First-principles data

* Ca2Cu4GaGe3 (P-4m2, No. 115): r2SCAN absorption of a small sphere in water (400 to 700 nm) 28 μm²/μm³, absorption of a small sphere in water (700 to 1350 nm) 5.0 μm²/μm³